First-principles data

r2SCAN+rVV10 gives Na3Ho2ScSe6 (sodium holmium scandium selenide) (space group C2/m, monoclinic) a volume per atom of 24 Å3/atom. r2SCAN+rVV10 gives TiMo3S2Te6 (space group P3m1) (at 3 GPa) a relative change in volume ΔV/V0 of -6.079 %. r2SCAN+rVV10 shifted to the HSE06 gap predicts that C14H17NO6S (space group P-1) has a n∞ of 1.74, an ion-clamped dielectric constant of 3.04, a real refractive index (589 nm) of 1.81, a long-wavelength Δn of 0.415, a birefringence at 589 nm of 0.533 and a reciprocal dispersive power of 12. DFT-r2SCAN predicts that BaSrAg2Se2F2 (space group P4mm) (at 300 K) has a cubic-to-harmonic force ratio in percent at classical thermal displacements of 24, a 100 × τ_4ph⁻¹/τ_total⁻¹ for heat-carrying modes of 25 and a wave-like tunneling share of κL in percent of 16. DFT-HSE06 predicts that cysteine (space group P2_1/c, monoclinic) has a calculated E_gap of 5.5 eV. r2SCAN+rVV10 gives the (01-12) surface of Ca3BiTe2 (space group P-3m1) a work function φ of 4.2 eV. DFT-r2SCAN predicts that Sm(SeO3)Cl (space group Pnma, orthorhombic) has a percent change in lattice parameter a per 1% change in volume of 0.96, a Δb/b (%) per 1% ΔV/V of 0.13 and a percentage change in lattice constant c for a volume change of 1% of -0.09. PET-OMAD-S (machine-learned potential) predicts that the Ta-Ag compound Ta7Ag6 (space group R-3m, rhombohedral) has a volume per atom of 17 Å3/atom. DFT-r2SCAN predicts that LiLa2TaO6 (space group P21/c) has a bulk modulus under hydrostatic loading of 101 GPa. DFT-r2SCAN gives the (0001) surface plane of delafossite YbAgO2 (terminated by half a layer of Ag, with O beneath, from the bulk band edges) an E_vac − E_CBM of 3.4 eV. DFT-HSE06 gives C12H16Br2CuN2O3 (space group P-1) a calculated lowest direct bandgap of 3.50 eV. SOGGA gives Hf3TaAl2C2 (hafnium tantalum aluminum carbide) (space group P3m1, trigonal) a volume per atom of 16 Å3/atom. r2SCAN+D3(BJ) gives Li2ZrI6 (lithium zirconium iodide) (space group R-3, rhombohedral) a lowest zone-centre optic mode frequency (negative when imaginary) of 50.89 cm⁻¹. DFT-r2SCAN gives Ti3ZnB4 (titanium zinc boride) (space group Pmmm, orthorhombic) a CIELAB lightness of 76, a CIELAB a* (+ red, − green) of 3, a colour coordinate b* of 2 and a CIELAB chroma C* of 4. DFT-r2SCAN gives Ag7AlF12 (silver aluminum fluoride) (space group P-1, triclinic) an elastic tensor component C44 of 15.5 GPa, an elastic tensor component C55 of 16.8 GPa, an elastic tensor component C66 of 19.3 GPa, an elastic tensor component C14 of 7.4 GPa, an elastic tensor component C15 of -11.4 GPa and an elastic tensor component C16 of 12.7 GPa. HSE06, on the structure from r2SCAN, of the electrons alone, at long wavelengths predicts that Zn3Ta2O8 (zinc tantalum oxide) (space group C2/c, monoclinic) has a birefringence at the HSE06 level of 0.066 and a refractive index n (HSE06) of 1.965.